At the r2SCAN level, cubic HfRuIrGa intermetallic (F-43m) shows a unit cell volume (16 atoms) of 244.6 Å³.
According to r2SCAN, orthorhombic EuZnCuGa2 intermetallic (I2_12_12_1) has a unit cell volume (Z = 8) of 741.4 Å³.
At the r2SCAN+rVV10 level, orthorhombic gallium bismuthide (Pnnm) shows a unit cell volume of 244.6 Å³, a number of formula units Z of 4 and a volume per atom of 30.58 Å³.
At the r2SCAN level, monoclinic C3N3Y2Zr4 (P2_1/m) shows a unit cell volume (Z = 2) of 321.8 Å³.
According to PBEsol, TaMn2B6 (P6/mmm) has a unit cell volume of 71.17 Å³ and a number of formula units Z of 1.
According to HSE06, trigonal palladium platinum antimonide (PdPtSb2) (P-3m1) has a unit cell volume of 82.12 Å³, a number of atoms in the cell of 4 and a volume per atom of 20.53 Å³.
According to PBE+D3(BJ), rhombohedral AsBiClCu (R3m) has a unit cell volume (hexagonal axes) of 319.8 Å³, a number of atoms in the cell of 12 and a volume per atom of 26.65 Å³.
According to r2SCAN+rVV10, orthorhombic V11Mn intermetallic (Immm) has a unit cell volume of 308.6 Å³ and a number of atoms in the cell of 24.
According to r2SCAN+D3(BJ)-ATM, Ti2NbMg (P4/mmm) has a unit cell volume (Z = 1) of 73.23 Å³.
At the HSE06 level, tetragonal Sc3CuNi2 intermetallic (P4/mmm) shows a unit cell volume (6 atoms) of 97.59 Å³.
According to r2SCAN, monoclinic FKO2Te (P2_1/c) has a unit cell volume of 1099 Å³ and a number of atoms in the cell of 60.
At the HISS level, tetragonal AgK5O2Se (P4/mmm) shows a unit cell volume of 254.5 Å³, a number of formula units Z of 1 and a volume per atom of 28.28 Å³.
According to revPBE, cubic tantalum (Im-3m) has a unit cell volume (2 atoms) of 36.96 Å³.
At the PBEsol level, hexagonal titanium nickel silicide (TiNiSi) (P-62m) shows a unit cell volume of 115.8 Å³ and a number of formula units Z of 3.
At the r2SCAN+U level, trigonal actinium beryllium chromium oxide (Ac3Be2CrO8) (P-3m1) shows a unit cell volume of 174.0 Å³ and a number of atoms in the cell of 14.
At the r2SCAN level, monoclinic CN3Ti6 (P2_1/m) shows a unit cell volume of 222.8 Å³ and a number of formula units Z of 2.
According to HSEsol, In3AsSe3 (Cm) has a unit cell volume of 405.4 Å³, a number of formula units Z of 2 and a volume per atom of 28.96 Å³.
At the PBEsol level, tetragonal HNZr (P4_2/mmc) shows a unit cell volume of 61.58 Å³ and a number of atoms in the cell of 6.
At the HSE06+D3 level, monoclinic seleninyl fluoride (P2_1/m) shows a unit cell volume (8 atoms) of 136.8 Å³.
At the HSE12s level, Nb4AsP3 (C2) shows a unit cell volume of 255.6 Å³ and a number of formula units Z of 2.
According to CHGNet 0.3.0 (machine-learned potential), rhombohedral GeSi (R-3m) has a unit cell volume (hexagonal axes) of 263.6 Å³, a number of formula units Z of 6 and a volume per atom of 21.96 Å³.
At the HSE06 level, hexagonal La3Ag2NiSn3 intermetallic (P-62m) shows a unit cell volume of 223.0 Å³ and a number of atoms in the cell of 9.
According to AM05, hexagonal palladium germanide (Pd2Ge) (P6_3/mmc) has a unit cell volume (Z = 2) of 87.14 Å³.
At the r2SCAN+rVV10 level, Ca2Sn3Te5 (R-3m) shows a unit cell volume (hexagonal axes) of 962.4 Å³ and a number of atoms in the cell of 30.
At the PBE level, rock-salt zirconium nitride shows a unit cell volume of 97.05 Å³ and a number of formula units Z of 4.
According to PET-MAD-S 1.6 (machine-learned potential), Cs2LiGaF6 (Fm-3m) has a unit cell volume (Z = 4) of 620.2 Å³ and a volume per atom of 15.50 Å³.
At the r2SCAN+D4 level, Au2Sb3 (P63/mmc) shows a unit cell volume (10 atoms) of 240.1 Å³.
According to PET-MAD-S 1.6 (machine-learned potential), monoclinic ordered PtGe0.375Si0.625 (Pm) has a unit cell volume of 250.0 Å³, a number of atoms in the cell of 16 and a volume per atom of 15.63 Å³.
According to r2SCAN, rhombohedral lithium barium palladium phosphide (Li3Ba4PdP2) (R3m) has a unit cell volume (hexagonal axes, 30 atoms) of 922.5 Å³ and a volume per atom of 30.75 Å³.
At the PBEsol level, tetragonal MnFe2PtNi4 intermetallic (P4/mmm) shows a unit cell volume (Z = 1) of 91.70 Å³.
At the r2SCAN level, tetragonal potassium silver telluride (KAgTe) (P4/nmm) shows a unit cell volume (6 atoms) of 183.6 Å³ and a volume per atom of 30.60 Å³.
According to r2SCAN, NdZn3As3 (P63/mmc) has a unit cell volume of 308.3 Å³ and a number of atoms in the cell of 14.